Calculated properties

* pyrochlore Lu2Ge2O7 (Fd-3m): r2SCAN meta-GGA strongest infrared line 403 cm-1, strongest infrared line's intensity 5239 km/mol, total infrared intensity 8756 km/mol, highest polar longitudinal frequency 718 cm-1
* Ba2GeS5 (Cm, No. 8): r2SCAN+rVV10 and r2SCAN elastic constant (C46) 2.3 GPa
* KGaSnSe4 (I222): PBE+D3 volume 30.1 Å³ per atom
* OF2 (I4_1/amd, No. 141), under an applied pressure of 2 GPa: rVV10 lowest optical phonon at the zone centre (negative if imaginary) 31.09 cm⁻¹
* Bi2VZr6 (P-62m, No. 189): r2SCAN with spin–orbit coupling magnetic anisotropy constant -0.13 MJ/m³, magnetic anisotropy energy -0.16 meV per magnetic atom
* BeZnSe2 (Cm, No. 8), mobile electrons: HSE06 with spin–orbit coupling Seebeck coefficient at 900 K (doping 1e+18 per cm³) -632 μV/K, Seebeck coefficient at 900 K (doping 1e+19 per cm³) -435 μV/K, Seebeck coefficient at 900 K (doping 1e+20 per cm³) -245 μV/K, Seebeck coefficient at 900 K (doping 1e+21 per cm³) -91 μV/K
* RuLa3Si3 (C2/m, No. 12): r2SCAN meta-GGA mean Bader charge (La) 1.25 e, mean Bader charge (Ru) -1.11 e, mean Bader charge (Si) -0.88 e
* Pt2CuS4 (P2/m, No. 10): r2SCAN shifted to the HSE06 gap theoretical onset above band gap 0.51 eV, onset of direct absorption at 10 per μm 1.67 eV, direct absorption at 589 nm 37 per μm, efficiency of an ideal solar cell 0.5 μm thick by direct absorption 17.8 %
* Pt8La3Sb (R3m, No. 160): r2SCAN meta-GGA states at Fermi level with spin-orbit coupling 0.53 per eV per atom
* GaCoV (P-62m, No. 189): r2SCAN meta-GGA plasma frequency 1.56 eV, rms Fermi velocity 1.82 ×10⁵ m/s, resistivity times mean free path 42.9 ×10⁻¹⁶ Ω m², lowest plasma frequency 1.37 eV, highest plasma frequency 1.65 eV, resistivity times mean free path along best axis 42.0 ×10⁻¹⁶ Ω m²
* Hf2Si/Si(110) stack, with Sc segregation: r2SCAN meta-GGA interface energy 0.55 J/m²
* CmAlH6 (R-3m, No. 166): r2SCAN meta-GGA energy above hull 4 meV/atom, cohesive energy 3.01 eV/atom, density 6.57 g/cm³, net moment 0.00 μB per formula unit, formation energy with spin-orbit coupling -0.327 eV/atom